Computed values

Cu5S4Te (R3m) / DFT-r2SCAN / unit-cell volume (hexagonal axes) 556.7 Å³ / number of formula units Z 3